Simulation summary

Formula & Symmetry & Theory & Volume of the conventional unit cell [Å³] & Number of formula units Z \\
\hline
Sr$_{3}$In$_{4}$Ga$_{2}$ & No. 12 & DFT-r2SCAN & 517.9 & 2 \\